Compound	Space group	Functional	Result
K₂Mn(SO₄)₂·2H₂O	P-1	r2SCANh	cell volume V 447.6 Å³; number of formula units Z 2; volume per atom 11.78 Å³
KZrTiF₇	Cmcm	r²SCAN	volume of the conventional unit cell 585.2 Å³; number of formula units Z 4